crystal, symmetry, theory, result
monoclinic Ta2Mo2O11, C2/m, r²SCAN, unit cell volume 399.0 Å³; number of formula units Z 2
LiCoAl2, P42/mnm, GGA-PBE, volume of the unit cell 243.2 Å³; number of formula units Z 4; volume per atom 15.20 Å³
Ga2AlAs3, C222, GGA-PBEsol, cell volume V 545.4 Å³; number of atoms in the cell 24; volume per atom 22.73 Å³
triclinic TlPS2TeSe, P1, r²SCAN, unit-cell volume 179.3 Å³; number of formula units Z 1
rhombohedral Y3AlN4, R3m, SevenNet-0 (machine-learned potential), "cell volume (hexagonal axes, Z = 3) 403.0 Å³"
cubic lithium metagallate, Fd-3m, r²SCAN, cell volume V 560.0 Å³; number of atoms in the cell 64; volume per atom 8.750 Å³
trigonal Hg3Zn3S4Te2, P3m1, GGA-PBEsol, unit cell volume (Z = 1) 299.3 Å³
tetragonal Ru3ZnSi2, P4/mmm, r²SCAN, volume of the unit cell 76.14 Å³; number of atoms in the cell 6; volume per atom 12.69 Å³
Rb2AsBr5, I4mm, GGA-PBEsol, conventional cell volume 569.4 Å³; number of atoms in the cell 16
AuCd-type MoPt, -, rVV10, cell volume V (Z = 2) 63.44 Å³; volume per atom 15.86 Å³
tetragonal zirconium orthogermanate, I-4m2, GGA-PBEsol, cell volume V 152.3 Å³; number of atoms in the cell 12
tetragonal Sc4MoAl3, I4/mmm, GGA-PBEsol, unit cell volume 297.2 Å³; number of formula units Z 2
rhombohedral B3Al4P3As4, R3m, PET-OMAD-S (machine-learned potential), "volume of the unit cell (hexagonal axes, 42 atoms) 747.4 Å³; volume per atom 17.79 Å³"
cubic perovskite strontium metagermanate, -, r²SCAN, cell volume V (Z = 1) 55.00 Å³
tetragonal Co2Ni, P4/nmm, LDA, unit cell volume 60.10 Å³; number of atoms in the cell 6
rhombohedral NiIBr, R3m, rev-vdW-DF2, "unit cell volume (hexagonal axes, 9 atoms) 234.6 Å³"